## Al4 Ru5 Si1 (No. 123)
r2SCAN results
formation energy relative to the convex hull: 13 meV/atom
crystal binding energy relative to isolated atoms: 5.78 eV per atom
DOS at EF: 0.66 per eV per atom
γ_bare: 15.5 mJ/(mol K²)
density: 8.17 g/cc

## B20 RuGe (No. 198)
HSE06, harmonic results
phonon entropy at 298 K calculated with the HSE06 hybrid functional: 55.8 J/(mol K)
HSE06 ratio of the top to the bottom of the first phonon gap (1 if gapless): 1
highest zone-centre mode wavenumber from HSE06 neglecting LO/TO splitting: 308 cm^-1
wavenumber of the largest imaginary mode at the HSE06 level (written as negative, 0 if absent): 0 cm^-1
lowest HSE06 optical phonon frequency at Γ (negative if imaginary): 132 cm^-1
⟨ωph⟩ (HSE06): 205 cm^-1

## Ni5 Pt6 W1 (No. 71)
r2SCAN results
formation energy relative to the convex hull: 0.0 meV/atom
crystal binding energy relative to isolated atoms: 5.63 eV per atom
DOS at EF: 0.68 per eV per atom
γ_bare: 19.3 mJ/(mol K²)
density: 16.96 g/cc
formation energy with SOC: -0.179 eV per atom

## B20 MnSi
r²SCAN, harmonic results
upper-to-lower edge frequency ratio of the lowest phonon band gap (r2SCAN, 1 if no gap): 1.16
DFT-r2SCAN zero point energy: 50.6 meV/atom
entropy of lattice vibrations at 298 K at the r2SCAN level: 43.2 J/(mol K)
lab value: standard entropy = 47.1 J/(mol K) (B20, 298.15 K)

## LaFeSi (P4/nmm)
r2SCAN results
CV at 50 K: 22.8 J/(mol K)
CV at 100 K: 45.3 J/(mol K)
CV at 200 K: 63.9 J/(mol K)
CV at 298 K: 69.3 J/(mol K)
CV at 600 K: 73.5 J/(mol K)
CV at 1000 K: 74.4 J/(mol K)

## C1 N2 O1 Sr2 (No. 166)
r2SCAN results
CV at 50 K: 25.2 J/(mol K)
CV at 100 K: 63.0 J/(mol K)
CV at 200 K: 99.6 J/(mol K)
CV at 298 K: 114.6 J/(mol K)
CV at 600 K: 132.6 J/(mol K)
CV at 1000 K: 141.0 J/(mol K)

## Ag1 Co2 Zr2 (No. 71), ε_biax = +1.5% in the (001) plane
PBEsol+DMFT results
Sommerfeld coefficient γ: 14.860 mJ/(mol K²)

## Co4 Zn1 (No. 87), at 12 GPa
PBEsol+DMFT results
Sommerfeld coefficient γ: 49.545 mJ/(mol K²)